Simulation summary

Within BEEF-vdW, Hf3Ni2Ga (P4/mmm) is found to have a volume of 16.9 Å³/atom.